DFT results

[r2SCAN meta-GGA] Na6TeO6 (sodium orthotellurate) in P21/c: net magnetic moment = 0.00 μB per formula unit
[r2SCAN meta-GGA] SrZr2VN5 in I4/mcm: net magnetic moment = 0.00 μB per formula unit
[HSE06 hybrid DFT] NiYScSiO6 in R3 (remark: another spin order may be lower): total magnetic moment = 2.0 μB per formula unit
[DFT (PBE)] matlockite-type BaClF in P4/nmm: net magnetic moment = 0.00 μB per formula unit